Calculated properties

triclinic Ca4Mn3O10Ti (P1)
functional: r2SCAN+U
Ca 3d projected DOS at the Fermi level (states/eV per Ca atom): 0.003
Mn 3d projected DOS at the Fermi level (states/eV per Mn atom): 0.14
Ti 3d projected DOS at the Fermi level (states/eV per Ti atom): 0.003
O 2p projected DOS at the Fermi level (states/eV per O atom): 0.028